Calculated properties

Pd5Fe4 in I4/mmm; r²SCAN; net magnetization 1.61 μB per atom
Au4Sc in I4/m; r²SCAN; scandium phonon band centre 207 cm⁻¹; gold phonon band centre 87 cm⁻¹